* KH<sub>4</sub>C<sub>2</sub>PO<sub>6</sub> in P2<sub>1</sub>: r2SCAN (remark: signs depend on the cell's orientation) piezoelectric coefficient e34 0.12 C/m2, piezoelectric coefficient e36 -0.04 C/m2
* amorphous Al62Si21B17 oxynitride with 47% N: r2SCAN with HSE06's shift (remark: a learned potential made the glass) calculated E<sub>Tauc</sub> 4.900 eV, n at 633 nm 1.846
* Cs<sub>5</sub>Nb<sub>2</sub>S<sub>4</sub>Cl<sub>9</sub> in Immm, v<sub>Cl</sub> center, site 8l at 0 0.25 0.13, in the growth that favours it most: r2SCAN+rVV10 with HSE06 band edges E<sub>form</sub> at the VBM (q = +1) 0.47 eV, E<sub>form</sub> at the VBM (q = 0) 1.46 eV, E<sub>form</sub> at the VBM (q = -1) 2.87 eV, E<sub>form</sub> at the VBM (q = -2) 5.73 eV, E<sub>form</sub> at the VBM (q = -3) 8.85 eV
* Ca<sub>9</sub>Y<sub>3</sub>Co<sub>4</sub>O<sub>24</sub> in P1: r2SCAN+U shifted to the HSE06 gap calculated offset of the absorption onset above the band gap 0.03 eV, direct absorption onset at α = 10 μm⁻¹ 1.82 eV, α<sub>dir</sub>(589 nm) 27 per μm, photovoltaic efficiency limit of a 0.5 μm film from direct optical transitions 30.8 %